First-principles data

Task: estimate the PBE result for Ga2NAs (R3m).
Answer: volume of the unit cell (hexagonal axes, Z = 3) 209.2 Å³ and volume per atom 17.43 Å³